Ti₂TaSn (space group Cmcm) was studied in DFT-r2SCAN, where its volume of the conventional unit cell equals 286.2 Å³, its number of formula units Z equals 4 and its volume per atom equals 17.89 Å³.

MgPd₂F₈ (space group C2/m) was studied in DFT-r2SCAN, where its volume of the conventional unit cell (Z = 2) equals 271.0 Å³ and its volume per atom equals 12.32 Å³.